Simulation summary

When tetragonal InCoY2 (P4/mmm, #123) is calculated with r2SCAN, the largest site-resolved magnetic moment is 1.67 μB, the spontaneous magnetization is 0.13 T, the absolute spin polarisation at the Fermi level is 3 % and the energy of the lowest non-ferromagnetic order relative to the ferromagnetic state is 4.3 meV per magnetic atom.
When orthorhombic InPtMgCa (Cmc21, #36) is calculated with r2SCAN, the Mg quadrupolar coupling constant CQ (absolute value) is 4.81 MHz, the highest ν_NQR(Mg) is 1.35 MHz, the EFG tensor eigenvalue Vzz for In is -5.47 ×10²¹ V/m², the EFG asymmetry parameter η at the In site is 0.38, the In quadrupolar coupling constant CQ (absolute value) is 102 MHz and the highest ν_NQR(In) is 16.8 MHz.
We ran r²SCAN+rVV10 on Sr5Sb3F (I4/mcm) (at 600 K) and found that its lattice thermal conductivity κL of an individual 100 nm crystallite along the a axis is 0.51 W/m·K, its lattice thermal conductivity along the b axis within a single 100 nm grain is 0.51 W/m·K and its c-axis lattice thermal conductivity of a single 100 nm grain is 0.49 W/m·K.
We ran r²SCAN+rVV10 on VRh3(111) covered by SrPd5(0001) and found that its work of separation per unit area is 4.12 J/m², its shortest film–substrate distance is 2.68 Å and its Φ(SrPd5) − Φ(VRh3) is -0.0447 eV.